Calculated properties

Formula  Symmetry  Method  3d orbital population per Sc atom (occupied states)  DOS-weighted average of E − E<sub>F</sub> over occupied Sc 3d states [eV]  5d orbital population per Hf atom (occupied states)  DOS-weighted average of E − E<sub>F</sub> over occupied Hf 5d states [eV]  4d orbital population per Zr atom (occupied states)  DOS-weighted average of E − E<sub>F</sub> over occupied Zr 4d states [eV]
ordered ScHf<sub>0.25</sub>Zr<sub>0.75</sub>  Pmn2<sub>1</sub>, #31  DFT-r2SCAN  1.8  -0.93  3.1  -1.21  3.2  -1.22